Computed values

Cs2CuH4F10 (space group P21/c) / r²SCAN / cell volume per atom: 14.5 Å³ per atom
C2/m TaAs2(20-1) on I-42d MgGeAs2(110) / r²SCAN+rVV10 / shortest nearest-neighbor distance across the interface: 2.50 Å / interfacial dipole energy: 0.58 eV
amorphous Al49Si32P19 oxide / r²SCAN (remark: a learned potential made the glass) / zero-frequency dielectric constant: 5.464
tetragonal HfRb4Se4 (space group I-42m), (001) plane strained biaxially by +1.5% / PBEsol / cell volume per atom: 48.9 Å³ per atom
tetragonal MgCaSr (space group P4/nmm) / r²SCAN / unscreened Drude plasma frequency ħω_p: 3.57 eV / lowest bare plasma energy over all polarisations: 2.69 eV / lowest-energy plasmon: 8.66 eV / plasmonic figure of merit −ε′/ε″ at 633 nm: 2.3 / total solar absorptance of an opaque surface: 23 % / visible light transmittance of a 10 nm film: 63 %
MnMgGe (space group I4mm) / r²SCAN / calculated density: 4.981 g/cm^3 / average nearest-neighbor distance: 2.653 Å / a-axis length: 3.290 Å / unit cell dimension c: 9.354 Å / mean bond length between the Mg site and its 10 nearest neighbours: 2.930 Å
HfCu4Al3 (space group P4/mmm) / PET-OMat-S (machine-learned potential) / cell volume per atom: 14.2 Å³ per atom
tetragonal Fe2La2SrO7 (space group I4/mmm) / r²SCAN+U / net magnetization: 0.00 μB/atom
hexagonal Sc5Ge3S (space group P6_3/mcm), (10-10) face, outermost layer Ge, subsurface Sc / r²SCAN / half the trace of the surface stress tensor (tensile positive): 1.0 N/m
GdCrON (space group Pca21) / HSE06 / theoretical electronic band gap: 1.60 eV
cubic SnRh6Sb (space group Fm-3m) / PBEsol with spin–orbit coupling / superconducting pairing gap: 0.058 meV / superconducting London penetration depth: 61 nm / SC coherence length (ξ): 710 nm / renormalized Sommerfeld coefficient γ0(1 + λep): 29 mJ/(K² mol of formula units) / DOS at EF summed over both spin channels: 1.07 per eV per atom / plasma frequency: 3.8 eV
monoclinic ZnAgY (space group C2/m) / r²SCAN / unscreened Drude plasma frequency ħω_p: 4.10 eV / lowest bare plasma energy over all polarisations: 3.58 eV / lowest-energy plasmon: 11.98 eV / plasmonic figure of merit −ε′/ε″ at 633 nm: 0.87 / total solar absorptance of an opaque surface: 34 % / visible light transmittance of a 10 nm film: 40 %
triclinic SnPt4Pd2 (space group P1) / r²SCAN / D(EF): 0.95 per eV per atom
Tl2CaO2 (space group R-3m) / r²SCAN+rVV10 / vibrational free energy F_vib at T = 50 K: 35 meV atom⁻¹ / vibrational free energy F_vib at T = 100 K: 30 meV atom⁻¹ / vibrational free energy F_vib at T = 200 K: 9 meV atom⁻¹ / vibrational free energy F_vib at T = 298 K: -21 meV atom⁻¹ / vibrational free energy F_vib at T = 600 K: -157 meV atom⁻¹ / vibrational free energy F_vib at T = 1000 K: -396 meV atom⁻¹
CaAlGa3 (space group I-4m2) / r²SCAN / cell volume per atom: 19.8 Å³ per atom
cubic Zr3ScN (space group Pm-3m) / r²SCAN / energy width of the hyperbolic regime: 0.00 eV / CIELAB chroma: 5 / L* value: 73 / CIELAB a*: 3 / CIE b*: -4 / lowest principal plasma energy: 3.41 eV
YNb3O6 (space group Cm) / HSE06 / theoretical electronic band gap: 1.06 eV
YAG(100)/KNdS2(10-14) interface / r²SCAN+rVV10 / work of separation (WoS): 0.92 J/m² / shortest nearest-neighbor distance across the interface: 2.21 Å / interfacial dipole energy: -0.28 eV
monoclinic C10H12Cu2N10O2 (space group P2_1/c) / r²SCAN+rVV10 / electron occupation of the 2p subshell per nitrogen atom: 3.8 / DOS-weighted average of E − E_VBM over occupied N 2p states: -4.50 eV / electron occupation of the 1s subshell per hydrogen atom: 0.6 / DOS-weighted average of E − E_VBM over occupied H 1s states: -6.06 eV
Ca3BN3 (space group P63/m) / HSE06 / E_f: -1.01 eV atom⁻¹
monoclinic In2MgCu2S5 (space group Cm) / r²SCAN with spin–orbit coupling (remark: The undoped crystal's own electrons and holes change the coefficient by 10 μV/K or more up to 10¹⁹ per cm³ at 600 K and up to 10¹⁹ at 900 K, and the second set's often at heavier doping and lower temperature too. Those values, of which some even have their sign reversed, hang on the gap, and on giving electrons and holes the same relaxation time. r2SCAN usually makes a gap too narrow) / intrinsic thermopower along the third most conductive direction at 300 K: -720 μV K⁻¹ / intrinsic thermopower along the third most conductive direction at 600 K: -393 μV K⁻¹ / intrinsic thermopower along the third most conductive direction at 900 K: -287 μV K⁻¹
orthorhombic SnIn2Rh (space group Cmcm) / r²SCAN / electron occupation of the 4d subshell per rhodium atom: 8.5 / occupied Rh 4d band center relative to the Fermi level: -2.60 eV / electron occupation of the 5s subshell per indium atom: 1.1 / occupied In 5s band center relative to the Fermi level: -5.80 eV / electron occupation of the 5p subshell per indium atom: 2.0 / occupied In 5p band center relative to the Fermi level: -3.80 eV
BN (space group F-43m), S on N's site next to interstitial H / HSE06 / metastable ε(+/0) − Ev: 2.40 eV / metastable Ec − ε(+/0): 3.40 eV
a-Si–B–Y–O–N (17.7 at.% Si, 13 at.% B, 11.3 at.% Y, 30.1 at.% O and 27.8 at.% N) / r²SCAN (remark: a learned potential made the glass) / zero-frequency dielectric constant: 10.033